{"compound": "Sr3Au3Sn8", "space_group": "No. 12", "method": "r2SCAN meta-GGA", "volume per atom [Å^3/atom]": 26.8}
{"compound": "LaHfIn6", "space_group": "No. 123", "method": "r2SCAN meta-GGA", "average volume of lanthanum atoms by Bader partitioning [Å^3]": 23.2, "average volume of hafnium atoms by Bader partitioning [Å^3]": 19.1, "average volume of indium atoms by Bader partitioning [Å^3]": 25.7}
{"compound": "CuInGa", "space_group": "No. 216", "method": "r2SCAN meta-GGA", "R(450 nm) [%]": 83, "R(550 nm) [%]": 78, "R(633 nm) [%]": 63, "R(650 nm) [%]": 59}
{"compound": "LiMgCuAl", "space_group": "No. 8", "method": "r2SCAN meta-GGA", "theoretical bandgap energy [eV]": 0.00}
{"compound": "Yb2(C2O4)(HPO3)2·4H2O", "space_group": "No. 2", "system": "(01-1) slab, outermost layer H, subsurface OH, from the bulk band edges", "method": "r2SCAN meta-GGA", "CBM depth below vacuum [eV]": 6.75}
{"compound": "Al7BN8", "space_group": "Cm", "system": "La on Al's site, site 4b at 0.34 0.24 0.17", "method": "HSE06 hybrid DFT", "charge-state transition level (-/2-) referenced to the VBM [eV]": 4.79, "charge-state transition level (-/2-) under the CBM [eV]": 0.27}
{"compound": "CsNiO2", "space_group": "No. 12", "method": "r2SCAN+U", "main component Vzz of the EFG tensor at Cs [×10²¹ V/m²]": 7.37, "electric field gradient asymmetry η at the cesium nucleus": 0.29, "absolute value of eQV_zz/h at the cesium nucleus [MHz]": 0.612, "maximum cesium nuclear quadrupole resonance (NQR) frequency [MHz]": 0.130, "main component Vzz of the EFG tensor at Ni [×10²¹ V/m²]": -11.7, "electric field gradient asymmetry η at the nickel nucleus": 0.53}
{"compound": "HfO2", "space_group": "Pca21", "system": "W on Hf's site", "method": "HSE06 hybrid DFT", "remark": "further charges may be stable", "charge-state transition level (2+/+) referenced to the VBM [eV]": 2.80, "charge-state transition level (2+/+) under the CBM [eV]": 3.28, "charge-state transition level (+/0) referenced to the VBM [eV]": 3.22, "charge-state transition level (+/0) under the CBM [eV]": 2.86, "charge-state transition level (0/-) referenced to the VBM [eV]": 4.61, "charge-state transition level (0/-) under the CBM [eV]": 1.48}
{"compound": "CaLaNi10", "space_group": "P6/mmm", "method": "r2SCAN meta-GGA", "maximum on-site magnetic moment [Bohr magnetons]": 0.57, "net magnetization [T]": 0.31, "magnitude of the spin polarization at the Fermi level [%]": 62, "energy gain of the FM state over the most stable alternative spin configuration [meV per magnetic atom]": 12}
{"compound": "K2CdCr2O8·2H2O", "space_group": "No. 2", "system": "(001) slab, outermost layer H, subsurface 2 O, from the bulk band edges", "method": "HSE06 hybrid DFT", "surface ionisation energy [eV]": 8.11}
{"compound": "Sc6RuIn3", "space_group": "No. 11", "method": "r2SCAN meta-GGA", "electron occupation of the 5p subshell per indium atom": 2.6, "DOS-weighted average of E − EF over occupied In 5p states [eV]": -2.31}
{"compound": "Ge3S2SeTe3", "space_group": "No. 146", "system": "lattice parameters set to Hf3S2SeTe3 values", "method": "r2SCAN+rVV10", "lowest zone-center optical phonon frequency (negative if imaginary) [cm⁻¹]": -179.8}